DFT results

crystal; space group; system; functional; remark; result
LuScTe; P4/nmm; -; PBEsol; -; "lowest optical phonon frequency at Γ (imaginary shown as negative) 70.79 cm^-1; 300 K lattice-scattering resistivity in the basal plane 34.15 micro-ohm cm; phonon resistivity ρ_ph parallel to c at T = 300 K 55.65 micro-ohm cm; electron-phonon interaction constant lambda 0.333; electron mean free path at 300 K 4.466 nm"
Ti₂AgAl₃; #65; -1.5% (010) biaxial strain; EAM (force field); doubtful: it relaxed to a cell whose proportions differ from the given one's by over 8%; lowest optical phonon frequency at Γ (imaginary shown as negative) 96.50 cm^-1